Calculated properties

Ag2CrV2S6 [C2/m] | r2SCAN + spin-orbit coupling | μ<sub>orb</sub> of V (spins ∥ [1 0 0.15]) -0.022 Bohr magnetons | μ<sub>orb</sub> of V (spins ∥ [0.07 0 1]) -0.020 Bohr magnetons
hexagonal VS (vanadium monosulfide) [No. 194] | r²SCAN | V RMS displacement per axis at 298 K 0.075 Å | S RMS displacement per axis at 298 K 0.071 Å